Calculated properties

Calculations on orthorhombic La6MgZn5 (Immm) with r2SCAN yield a wavelength (dip in reflectance) of 650 nm and a reflectance (dip in reflectance) of 58 %.
Calculations on trigonal ordered ZnGa0.25Al1.75 (P-3m1) with r2SCAN (remark: metallic, and in good metals electrons carry most of the heat) yield a bulk over shear modulus of 3.14, a longitudinal sound speed of 5.19 km/s, a transverse sound speed of 2.46 km/s, a mean sound speed of 2.76 km/s, a Debye temperature of 329 K and a minimum lattice thermal conductivity of 0.90 W/(m K).
Calculations on the Sc self-interstitial in calcite-type scandium borate with HSE06 yield a transition level above valence band (+3/+2) of 4.44 eV and a transition level below conduction band (+3/+2) of 1.85 eV.
Calculations on triclinic ordered CuIn0.5Al0.5Se1.5S0.5 (P1) with HSE06 yield a lowest optical phonon at the zone centre (negative if imaginary) of 61.73 cm⁻¹.
Calculations on a (110)-oriented C2/c ferrous metasilicate clinopyroxene surface (O termination above Fe) with r²SCAN+U yield an outer atoms move out from slab middle (O) of 0.07 Å.
Calculations on MnP-type WP (Pnma) (+2% biaxial strain in the (010) plane, other dimensions held) with HSE06 yield a lowest optical phonon at the zone centre (negative if imaginary) of 114.6 cm⁻¹.
Calculations on a (010)-oriented monoclinic Cs2Al2P2S surface (C2/m) (9.9 Å film) with HSE06 yield a theoretical smallest direct gap of 2.366 eV.
With r²SCAN + SOC, we obtain for tetragonal Y2CoIr4Si3 (P-4m2) an orbital moments (spins along c, Co) of 0.089 μB and an orbital moments (spins along a, Co) of 0.103 μB.
With HSE06, we obtain for the Ga self-interstitial in gallium antimonide a transition level above valence band (+1/0) of 0.87 eV and a transition level below conduction band (+1/0) of 0.00 eV.
Calculations on tetragonal Sr2AgAuBi2 (P-4m2) (-1% uniaxial strain along [100]) with HSE06 yield a volume of 30.4 Å³/atom.
With r2SCAN, we obtain for orthorhombic Mg3Pt2Sn (Pmc2_1) a reflectance (450 nm) of 59 %, a reflectance (550 nm) of 69 %, a reflectance (633 nm) of 74 % and a reflectance (650 nm) of 74 %.
With MACE-MPA-0 (machine-learned potential), we obtain for ZrTiCSe (P-6m2) a formation energy of -1.10 eV/atom.
With r²SCAN+rVV10, we obtain for I4/mmm In(101) on Pmmn Cu3Al(001) a work of separation of 1.84 J/m², a shortest distance across of 2.56 Å and a contact potential of -0.826 eV.
Calculations on orthorhombic ScCoB2 (Pnma) with r2SCAN yield a states at the Fermi level per eV per atom of its element (Sc 3d) of 0.14, a states at the Fermi level per eV per atom of its element (Co 3d) of 0.49 and a states at the Fermi level per eV per atom of its element (B 2p) of 0.091.
With r2SCAN, we obtain for Ti3Ta2Al2 (R-3m) a formation energy of -0.23 eV/atom.
Calculations on ZrCo6Ge4Si2 (P-6m2) (+3% biaxial strain in the (0001) plane) with r2SCAN yield a strain normal to the (0001) plane of -1.516 %.